First-principles data

We ran DFT-r2SCAN on Mg on C's site next to Si on C's site in C in Fd-3m and found that its lowest energy found relative to the nearest-neighbour configuration for defects 2.52 Å apart in charge state -2 is -1.95 eV, its lowest energy found relative to the nearest-neighbour configuration for defects 2.95 Å apart in charge state -2 is -1.86 eV and its lowest energy found relative to the nearest-neighbour configuration for defects 3.56 Å apart in charge state -2 is -1.52 eV.
When Ir$_4$PdAl$_5$ in P4/mmm is calculated with DFT-r2SCAN, the B$_0$ is 229 GPa.
When Ge3N4 in P31c (at 600 K) is calculated with DFT-r2SCAN, the third- to second-order force ratio F$_3$/F$_2$ in percent at classical thermal displacements is 18, the four-phonon percentage of the total scattering rate of heat-carrying phonons is 7 and the wave-like tunneling share of κ$_L$ in percent is 3.
When CuCd$_3$Os$_4$O$_{13}$F in Cm is calculated with r2SCAN+U, by a search for non-collinear orders, the net magnetic moment (non-collinear calculation) is 0.08 μB per formula unit.
When Sn2Ge2RuP4 in P1 is calculated with DFT-PBEsol (remark: doubtful), the one-third of the trace of the high-frequency dielectric tensor is 19.97 and the isotropically averaged refractive index n(λ → ∞) is 4.469.
When Al3BNP3 in Cm is calculated with DFT-PBEsol, the onset of the high-absorption region (α ≥ 10/μm) is 2.334 eV, the 589 nm reflectivity is 32.67 %, the index of refraction at 589 nm is 3.637, the k at 589 nm is 0.324, the index of refraction at 193 nm is 1.746 and the k at 193 nm is 2.721.
We ran DFT-r2SCAN on Cu$_2$GaBS$_4$ in I$\bar{4}$ (remark: signs depend on the cell's orientation) and found that its SHG coefficient d$_{31}$ is -23.4 pm/V and its SHG coefficient d$_{14}$ is -6.75 pm/V.
When Rb4NpPu3O8 in R-3m is calculated with DFT-r2SCAN, the ΔE$_f$ is -2.67 eV atom⁻¹.